DFT results

Crystal; Symmetry; Functional; Result
monoclinic fergusonite lutetium niobate; -; r2SCAN meta-GGA; volume of the unit cell (Z = 4) 284.6 Å³
monoclinic BiSbTe3; C2/m; vdW-DF-C09; "unit cell volume 667.6 Å³; number of formula units Z 4"
trigonal Sn6C5Ge; P3m1; rev-vdW-DF2; "volume of the unit cell 215.9 Å³; number of atoms in the cell 12"
orthorhombic Th3SnGe; Cmmm; r2SCAN meta-GGA; "unit-cell volume 573.0 Å³; number of atoms in the cell 20"
monoclinic PrFeGe2O7; P21/c; r2SCAN+U; "conventional cell volume (Z = 4) 561.9 Å³; volume per atom 12.77 Å³"
Y247 (Y-247); -; r2SCAN meta-GGA; "volume of the unit cell 746.5 Å³; number of formula units Z 2"
tetragonal ordered In0.2Ga0.8P; I-4m2; PET-OMat-S (machine-learned potential); "volume of the conventional unit cell 438.3 Å³; number of atoms in the cell 20"
monoclinic RbTlGaAlS4; C2/c; r2SCAN meta-GGA; "conventional cell volume 1654 Å³; number of formula units Z 8"
monoclinic AlBN2; C2/m; DFT-LDA; "cell volume V 166.8 Å³; number of atoms in the cell 16"
orthorhombic InAl3P2SbAs; Amm2; DFT (PBEsol); "unit cell volume 387.6 Å³; number of formula units Z 2"
orthorhombic nitrosyl chloride; Pnma; r2SCAN+D4; "conventional cell volume 242.5 Å³; number of formula units Z 4"
scheelite-type yttrium arsenate; -; DFT (PBEsol); "cell volume V 278.0 Å³; number of atoms in the cell 24; volume per atom 11.58 Å³"